DFT results

According to r2SCAN, Ca2Ir4AlGe3 in P-4m2 has a volume of the conventional unit cell (Z = 1) of 178.7 Å³.
At the PET-OMat-S (machine-learned potential) level, MgHfNi2 in Immm shows a unit cell volume (8 atoms) of 119.1 Å³ and a volume per atom of 14.89 Å³.
At the SG4 level, Mg2Pd10Al3Ga in Amm2 shows a cell volume V of 464.6 Å³ and a number of atoms in the cell of 32.
According to r²SCAN+SOC, HfMoGe2 in Imm2 has a unit cell volume (Z = 2) of 145.1 Å³ and a volume per atom of 18.14 Å³.
According to PBE+D3(BJ), BaSb2 in P21/m has a unit cell volume of 205.3 Å³ and a number of atoms in the cell of 6.
According to PET-OMAD-S (machine-learned potential), MgAuP in P4/nmm has a cell volume of 105.5 Å³, a number of formula units Z of 2 and a volume per atom of 17.59 Å³.
According to r2SCAN, PoCl4 in I41/amd has a unit cell volume of 521.4 Å³, a number of atoms in the cell of 20 and a volume per atom of 26.07 Å³.
At the r2SCAN level, Mg3RuZn8 in P3m1 shows a volume of the conventional unit cell of 179.4 Å³ and a number of atoms in the cell of 12.
According to r2SCAN, AgCuU2V2O12 in P21/c has a unit-cell volume (Z = 2) of 611.3 Å³.
According to r²SCAN+SOC, HfZr3Ta4N4 in I4mm has a volume of the unit cell of 344.7 Å³ and a number of atoms in the cell of 24.
According to rVV10, BiSeBr in P63mc has a unit cell volume of 193.5 Å³ and a number of atoms in the cell of 6.
At the MACE-MPA-0 (machine-learned potential) level, LiGaIr4O8 in F-43m shows a cell volume of 632.8 Å³ and a number of formula units Z of 4.
At the PBE level, BaSrZrTiO6 in Pmmm shows a volume of the conventional unit cell (10 atoms) of 136.9 Å³.
At the r²SCAN+rVV10 level, AcTaO4 in Cmc21 shows a unit-cell volume of 337.4 Å³, a number of atoms in the cell of 24 and a volume per atom of 14.06 Å³.
According to LAK, LiBi in P4/mmm has a cell volume V of 51.30 Å³, a number of atoms in the cell of 2 and a volume per atom of 25.65 Å³.
At the PBEsol level, HfCd2 in Fd-3m shows a unit cell volume (24 atoms) of 484.2 Å³.